First-principles data

r2SCAN+U predicts that RuVO₅ [#15] has a cell volume of 371.0 Å³ and a number of formula units Z of 4.

rVV10 gives BiScSb2S6 [R3m] a cell volume (hexagonal axes) of 742.0 Å³, a number of atoms in the cell of 30 and a volume per atom of 24.73 Å³.

r2SCAN+rVV10 gives Ba₂CuO₂Cl₂ [#139] a cell volume of 274.1 Å³ and a number of formula units Z of 2.

DFT-PBEsol predicts that TaZrN [P4/nmm] has a cell volume of 86.77 Å³, a number of atoms in the cell of 6 and a volume per atom of 14.46 Å³.

PET-OMat-S (machine-learned potential) predicts that ordered HfGe₀.₅Sn₀.₅ [#156] has a cell volume of 203.6 Å³ and a number of atoms in the cell of 8.

MACE-MPA-0 (machine-learned potential) gives Sc2TiRh3 [P4/mmm] a cell volume (Z = 1) of 97.24 Å³ and a volume per atom of 16.21 Å³.

DFT (r2SCAN) gives HfV₂NiSi₂ [#166] a cell volume (hexagonal axes) of 293.6 Å³, a number of atoms in the cell of 18 and a volume per atom of 16.31 Å³.

MACE-MPA-0 (machine-learned potential) gives HfTi3S4O4 [Cmmm] a cell volume of 366.0 Å³ and a number of formula units Z of 2.

r2SCAN+rVV10 gives Mo₂TiSe₆ [#12] a cell volume (18 atoms) of 383.1 Å³.

DFT (r2SCAN) gives Rb₂LaInO₄ [#10] a cell volume (8 atoms) of 141.2 Å³ and a volume per atom of 17.65 Å³.

DFT (r2SCAN) predicts that Sr₂CoScPO₃ [#129] has a cell volume (Z = 2) of 246.1 Å³.

SCAN gives EuSiN₂ [#156] a cell volume (Z = 1) of 53.88 Å³.